Within DFT-r2SCAN, Ag$_5$Au$_4$Al$_2$ (P2/m, No. 10) is found to have an interband contribution to ε$_2$ at 0.5 eV of 83, an interband contribution to ε$_2$ at 0.75 eV of 60, an interband contribution to ε$_2$ at 1 eV of 47, an interband contribution to ε$_2$ at 1.25 eV of 33, an interband contribution to ε$_2$ at 1.5 eV of 24 and an interband contribution to ε$_2$ at 2 eV of 16.